At the MACE-MPA-0 (machine-learned potential) level, Mg3Cu3P4 [P-43m] shows a volume of the unit cell (10 atoms) of 181.6 Å³.
According to HSE06, Cs3PS3 [R3m] has a conventional cell volume (hexagonal axes, 21 atoms) of 745.2 Å³.
According to PBEsol, CaAu3Ga [I4mm] has a volume of the conventional unit cell of 201.6 Å³, a number of atoms in the cell of 10 and a volume per atom of 20.16 Å³.
At the r²SCAN+U level, MgMo2O4 [Fd-3m] shows a unit cell volume (Z = 8) of 677.6 Å³ and a volume per atom of 12.10 Å³.